- MnS6F2 (space group C2/m), -1.2% biaxial strain in the (010) plane: rev-vdW-DF2 largest spin moment on one atom 4.448 μB, energy relative to the unstrained cell 1.727 meV/atom, mean in-plane stress, positive in tension -1.088 GPa
- ordered Mg₀.₅Zn₀.₅S (space group Pmc2₁), S vacancy, 2a position with (x, y, z) = (0, 0.17, 0.39): r2SCAN with HSE06 band edges emission width at 300 K (hole capture at charge 0) 0.61 eV
- cobalt nickel magnesium carbide (CoNi₅Mg₂C₂) (space group I4/mmm): r2SCAN (remark: doubtful) formation energy -0.12 eV per atom
- copper lead arsenide (CuPb₂As₃) (space group Cc), under biaxial strain of +3% in the (010) plane: HSE06 theoretical band gap 0.00 eV
- SrAlON (space group Pca21): r2SCAN shifted to the HSE06 gap onset of direct absorption at 1 per μm 4.19 eV, theoretical onset above band gap 0.85 eV, onset of direct absorption at 10 per μm 5.10 eV, direct absorption at 589 nm 0.00 per μm, efficiency of an ideal solar cell 0.5 μm thick by direct absorption 0.7 %
- silver nickel indium fluoride (AgNiInF₆) (space group P3̄1c): r2SCAN+U field gradient Vzz (In) 5.74 ×10²¹ V/m², field gradient's asymmetry (In) 0.00, quadrupole coupling size (In) 107 MHz, highest NQR line (In) 17.9 MHz, field gradient Vzz (F) -7.79 ×10²¹ V/m², field gradient's asymmetry (F) 0.48
- intermetallic La₃Mg₃TlIn₂ (space group P6̄2m): r2SCAN electrons per atom (filled shells, La 5d) 2.2, band centre from the Fermi level (filled shells, La 5d) -1.66 eV, electrons per atom (filled shells, La 4f) 0.1, band centre from the Fermi level (filled shells, La 4f) -1.03 eV, electrons per atom (filled shells, Tl 6s) 1.5, band centre from the Fermi level (filled shells, Tl 6s) -7.19 eV
- barium cadmium fluoride (Ba₂CdF₆) (space group P3̄m1): r2SCAN volume 15.9 Å³ per atom
- CdCu₂S₂SiTe₂ (space group C2): r2SCAN+rVV10 density 5.32 g/cm³, energy above competing phases 54 meV/atom, cohesive energy 3.57 eV/atom
- bismuth tungsten oxide (Bi₃WO₇) (space group P1): r2SCAN+U shear modulus 50 GPa, Young's modulus 128 GPa
- intermetallic TiV₈Mo₃ (space group P3m1): r2SCAN resistivity times mean free path along worst axis 32.2 ×10⁻¹⁶ Ω m²
- amorphous Hf67Si18Bi15 oxide: r2SCAN+rVV10 (remark: a learned potential made the glass) harmonic heat capacity (500 K) 0.343 J/(g K), harmonic heat capacity (600 K) 0.355 J/(g K)
- amorphous (GeO₂)₀.₉₃(ZnO)₀.₀₇: r2SCAN+rVV10 (remark: a learned potential made the glass) density 3.745 g/cm³, Young's modulus 45.388 GPa, mean coordination of the cations 4.059, mean bond length 1.771 Å, formation energy -1.705 eV/atom
- MoSi2-type AlCr₂, +1% axial strain in the [100] direction: HSE12 lowest optical phonon at the zone centre (negative if imaginary) 269.6 cm⁻¹
- lanthanum iron zinc carbide (La₂FeZnC) (space group P4/mmm): r2SCAN permittivity at 633 nm (ε1) -1.7, permittivity at 633 nm (ε2) 17
- CaH₄O₈P₂ (space group P1̄): r2SCAN shear modulus 28.9 GPa, Young's modulus 72.7 GPa, Poisson ratio 0.26, density 2.59 g/cm³, hydrostatic bulk modulus 45.6 GPa, universal anisotropy index 1.1 [experimental value: density 2.58 g/cm³ (triclinic)]
- C2H6OS (space group P21/c): r2SCAN+rVV10 elastic constant (C11) 21.7 GPa, elastic constant (C12) 7.8 GPa, elastic constant (C13) 10.1 GPa, elastic constant (C22) 12.9 GPa, elastic constant (C23) 4.6 GPa, elastic constant (C33) 15.7 GPa
- La3GaN (space group Imma): r2SCAN+rVV10 field gradient Vzz (Ga) 0.22 ×10²¹ V/m², field gradient's asymmetry (Ga) 0.86, quadrupole coupling size (Ga) 0.914 MHz, highest NQR line (Ga) 0.510 MHz, field gradient Vzz (N) -0.09 ×10²¹ V/m², field gradient's asymmetry (N) 0.04
- CdN₃O₆Tl (space group R3), antisite Tl on the Cd sublattice, at the chemical potentials of the host's decomposition phases: r2SCAN with HSE06 band edges (remark: further charges may be stable) formation energy with Fermi level in mid gap 1.09 eV
- calcium bismuth tantalum oxide (CaBi₂Ta₂O₉) (space group C2/m): r2SCAN nearest neighbours (Ta–O) 1.89 Å, nearest neighbours (Bi–O) 2.20 Å, nearest neighbours (Ca–O) 2.66 Å
- InGaAlN3 (space group I212121): MACE-MPA-0 (machine-learned potential) shear modulus (Hill average) 84.23 GPa, Young's modulus (Hill average) 215.0 GPa, highest zone-centre vibration of the computed cell 730.1 cm⁻¹, Poisson's ratio (Hill average) 0.277, Vickers hardness (empirical estimate) 12.72 GPa, longitudinal speed of sound in a polycrystal 6.972 km/s
- amorphous Ge29In14Se40Te17: r2SCAN+rVV10 (remark: a learned potential made the glass) harmonic heat capacity (100 K) 0.204 J/(g K), harmonic heat capacity (150 K) 0.237 J/(g K), harmonic heat capacity (200 K) 0.253 J/(g K), harmonic heat capacity (250 K) 0.260 J/(g K), harmonic heat capacity (300 K) 0.265 J/(g K), harmonic heat capacity (400 K) 0.270 J/(g K)
- intermetallic Sc₄RhAl₃ (space group P4/mmm): r2SCAN interband ε2 (0.5 eV) 25, interband ε2 (0.75 eV) 17, interband ε2 (1 eV) 16, interband ε2 (1.25 eV) 21, interband ε2 (1.5 eV) 33, interband ε2 (2 eV) 27
- intermetallic Y₂TiAl (space group P4/nmm): r2SCAN (remark: the magnetic order is undecided) largest atomic moment 1.03 μB, magnetisation 0.24 T, size of the spin polarisation at Fermi level 0.00 %, lead of parallel spins over the best other order 2 meV per magnetic atom